Simulation summary

crystal & symmetry & system & functional & remark & result \\
\hline
triclinic AgZn3GaS5 & P1, No. 1 & Zn monovacancy, 1a (0.01, 0.79, 0.41) & r2SCAN with HSE06 band edges & further charges may be stable & trap level Et − Ev (2+/0) 0.19 eV; trap depth Ec − Et (2+/0) 2.66 eV; trap level Et − Ev (-/2-) 1.03 eV; trap depth Ec − Et (-/2-) 1.82 eV \\
stibioclaudetite (SbAsO3) & - & vanadium replacing As & r2SCAN+rVV10 with HSE06 band edges & - & trap level Et − Ev (2+/+) 1.27 eV; trap depth Ec − Et (2+/+) 3.23 eV; trap level Et − Ev (+/0) 1.99 eV; trap depth Ec − Et (+/0) 2.51 eV; trap level Et − Ev (0/-) 3.34 eV; trap depth Ec − Et (0/-) 1.16 eV \\
chalcopyrite ZnSnN2 & I-42d & Zn vacancy & r2SCAN with HSE06 band edges & further charges may be stable & trap level Et − Ev (2+/2-) 0.99 eV; trap depth Ec − Et (2+/2-) 0.18 eV \\
triclinic Ag2VO2(AsO4) & P-1, No. 2 & As monovacancy & r2SCAN with HSE06 band edges & - & trap level Et − Ev (4-/5-) 2.63 eV; trap depth Ec − Et (4-/5-) 0.27 eV \\
BiSbTe3 & R3m & Sn on Bi's site & r2SCAN+rVV10 with HSE06 band edges & - & trap level Et − Ev (0/-) 0.00 eV; trap depth Ec − Et (0/-) 0.64 eV \\
SrCuSb & P63/mmc & Sb vacancy & HSE & further charges may be stable & trap level Et − Ev (+/0) 0.37 eV; trap depth Ec − Et (+/0) 0.03 eV \\
zinc-blende InAs & - & Ta replacing In & r2SCAN+rVV10 with HSE06 band edges & further charges may be stable & trap level Et − Ev (2+/+) 0.36 eV; trap depth Ec − Et (2+/+) 0.07 eV \\
cubic Sr6TiO8 & Fm-3m, No. 225 & native O interstitial & HSE & - & trap level Et − Ev (+/0) 0.75 eV; trap depth Ec − Et (+/0) 4.00 eV; trap level Et − Ev (0/-) 2.72 eV; trap depth Ec − Et (0/-) 2.03 eV; trap level Et − Ev (-/2-) 2.77 eV; trap depth Ec − Et (-/2-) 1.98 eV \\
YScO3 & P63cm & interstitial O & HSE & - & trap level Et − Ev (+/0) 0.56 eV; trap depth Ec − Et (+/0) 4.31 eV; trap level Et − Ev (0/2-) 2.05 eV; trap depth Ec − Et (0/2-) 2.83 eV \\
2H-WS2 & - & Nb replacing W & r2SCAN+rVV10 with HSE06 band edges & - & trap level Et − Ev (0/-) 0.09 eV; trap depth Ec − Et (0/-) 1.48 eV \\
alpha-WO3 & P4/ncc, No. 130 & O monovacancy, 4c site (0.25, 0.25, 0.5) & r2SCAN with HSE06 band edges & further charges may be stable; The perfect crystal gains by a distortion that a defect or a carrier set off in the larger supercell, so it is probably unstable at 0 K, and these numbers are for the undistorted form & trap level Et − Ev (2+/+) 2.35 eV; trap depth Ec − Et (2+/+) 0.00 eV; trap level Et − Ev (+/0) 2.35 eV; trap depth Ec − Et (+/0) 0.00 eV \\
HP2-SiS2 & P21/c, No. 14 & antisite S on the Si sublattice, Wyckoff position 4e at (0.2, 0.13, 0.66) & HSE & - & trap level Et − Ev (2+/+) 1.11 eV; trap depth Ec − Et (2+/+) 2.75 eV; trap level Et − Ev (+/0) 1.26 eV; trap depth Ec − Et (+/0) 2.60 eV; trap level Et − Ev (0/-) 2.36 eV; trap depth Ec − Et (0/-) 1.50 eV \\
4H-SiC & - & O replacing C neighboring an interstitial O atom & HSE & - & trap level Et − Ev (2+/0) 0.42 eV; trap depth Ec − Et (2+/0) 2.72 eV \\
Au2(SeO3)2(SeO4) & Cmc21 & Sr on Au's site & r2SCAN+rVV10 with HSE06 band edges & further charges may be stable & trap level Et − Ev (0/-) 1.43 eV; trap depth Ec − Et (0/-) 1.23 eV \\
Al7BN8 & Cm & interstitial Al & HSE & - & trap level Et − Ev (3+/2+) 2.15 eV; trap depth Ec − Et (3+/2+) 2.91 eV; trap level Et − Ev (2+/+) 3.37 eV; trap depth Ec − Et (2+/+) 1.69 eV; trap level Et − Ev (+/0) 4.21 eV; trap depth Ec − Et (+/0) 0.85 eV \\
rhombohedral TlLuTe2 & R-3m, No. 166 & antisite Lu on the Tl sublattice & r2SCAN+rVV10 with HSE06 band edges & further charges may be stable & trap level Et − Ev (2+/+) 0.91 eV; trap depth Ec − Et (2+/+) 0.06 eV; trap level Et − Ev (+/0) 0.95 eV; trap depth Ec − Et (+/0) 0.01 eV \\